DFT results

| Compound | Space group | Theory | States at the Fermi level [per eV per atom] |
|---|---|---|---|
| Sc(Se2O6)(SeO3) | Cc | r2SCAN meta-GGA | 0.031 |
| LaNi2Ga3 | P6/mmm | r2SCAN meta-GGA | 0.54 |
| VWMo4 | Cmmm | r2SCAN meta-GGA | 0.46 |
| Pd4AuZn3 intermetallic | P4/mmm | r2SCAN meta-GGA | 0.25 |